Compound & Space group & System & Method & Remark & Result \\
\hline
AgAs$_{2}$Ba$_{2}$Li & P$\bar{6}$m2, #187 & - & DFT (PBEsol) & - & hole mass (harmonic mean over directions) 0.096 m_e; shear modulus (Hill average) 31.43 GPa; Young's modulus (Hill average) 76.87 GPa; elastic constant C11 101.1 GPa; elastic constant C12 27.31 GPa \\
HfIn$_{2}$O$_{6}$Zn & R3, #146 & - & r²SCAN+D3(BJ) & - & hole mass (harmonic mean over directions) 1.532 m_e \\
In2BAl2N5 & I-4m2 & - & DFT (PBEsol) & doubtful & hole mass (harmonic mean over directions) 0.430 m_e \\
Ba2Sr2Se3Te & Pmmm & -2% biaxial strain in the (001) plane & DFT (r2SCAN) & - & hole mass (harmonic mean over directions) 0.460 m_e; energy relative to the unstrained cell 7.339 meV/atom; mean in-plane stress, positive in tension -1.643 GPa \\
AlMgPSe & R3m, #160 & - & TPSS & - & hole mass (harmonic mean over directions) 0.400 m_e \\
ordered In$_{0.25}$Ga$_{0.75}$Te$_{0.25}$Se$_{0.5}$S$_{0.25}$ & Pm, #6 & - & DFT (r2SCAN) & - & hole mass (harmonic mean over directions) 0.313 m_e \\
ordered Cs$_{0.25}$Rb$_{0.25}$Li$_{0.5}$Cl & Amm2, #38 & - & rSCAN & doubtful & hole mass (harmonic mean over directions) 1.719 m_e \\
In3AlS6 & R3 & - & DFT-LDA & - & hole mass (harmonic mean over directions) 0.650 m_e \\
Au2ZnSiS4 & I-4 & - & WC & doubtful & hole mass (harmonic mean over directions) 0.879 m_e \\
AlInN$_{3}$Sc & P3m1, #156 & -1.2% uniaxial deformation along [0001] & LAK & - & hole mass (harmonic mean over directions) 0.633 m_e \\
Ba$_{2}$CdO$_{3}$ & Immm, #71 & - & DFT (PBEsol) & - & hole mass (harmonic mean over directions) 1.146 m_e; shear modulus (Hill average) 33.48 GPa; Young's modulus (Hill average) 88.28 GPa; Poisson's ratio (Hill average) 0.318; longitudinal speed of sound in a polycrystal 4.373 km/s \\
AuLiO$_{2}$ & Cmcm, #63 & - & DFT (r2SCAN) & doubtful & hole mass (harmonic mean over directions) 1.909 m_e \\
Br$_{2}$HfI$_{4}$In$_{2}$ & C2/m, #12 & (100) in-plane biaxial strain of +3% & hybrid DFT (HSE06) & doubtful & hole mass (harmonic mean over directions) 1.113 m_e \\
S$_{4}$TeZr & P2/m, #10 & - & MGGAC & - & hole mass (harmonic mean over directions) 0.235 m_e \\
Al3As2Sb & I-4m2 & - & PBEsol+D3(BJ) & - & hole mass (harmonic mean over directions) 0.207 m_e \\
AgNaS & P4/nmm, #129 & - & revTPSS & - & hole mass (harmonic mean over directions) 0.283 m_e \\
C13H10N4O5 & C2 & - & HSE06+D3(BJ) & doubtful & hole mass (harmonic mean over directions) 3.469 m_e \\
Ba2Hf3O8 & C2/m & - & OFR2 & doubtful & hole mass (harmonic mean over directions) 2.805 m_e \\
Be2CuGaSe4 & I-42m & - & PBEsol+D3(BJ) & - & hole mass (harmonic mean over directions) 0.338 m_e; shear modulus (Hill average) 39.79 GPa; Young's modulus (Hill average) 102.7 GPa; elastic constant C11 115.7 GPa; elastic constant C12 62.45 GPa \\
H$_{7}$SrTa & P2$_{1}$/m, #11 & - & DFT-LDA & - & hole mass (harmonic mean over directions) 1.141 m_e \\
ordered Mg$_{0.25}$Zn$_{0.75}$Se & P$\bar{4}$3m, #215 & - & DFT (r2SCAN) & - & hole mass (harmonic mean over directions) 0.340 m_e; shear modulus (Hill average) 25.64 GPa; Young's modulus (Hill average) 67.43 GPa; elastic constant C11 81.85 GPa; elastic constant C12 50.18 GPa \\
CsK3H4O4 & P1 & - & DFT (PBEsol) & doubtful: it relaxed to a cell whose proportions differ from the given one's by over 8% & hole mass (harmonic mean over directions) 2.590 m_e; shear modulus (Hill average) 11.58 GPa; Young's modulus (Hill average) 30.30 GPa; highest zone-centre vibration of the computed cell 3323 cm⁻¹; energy of mixing from KHO and CsHO in the Cmc21 structure 18.79 meV/atom; Poisson's ratio (Hill average) 0.308 \\
BaOBr & C2/m & - & rVV10 & doubtful & hole mass (harmonic mean over directions) 5.137 m_e \\
cubic tungstia & - & pressure: 20 GPa & DFT (PBEsol) & doubtful & hole mass (harmonic mean over directions) 1.614 m_e \\